Calculated properties

* rock-salt LuS (Fm-3m): vdW-DF-cx unit cell volume (Z = 4) 151.9 Å³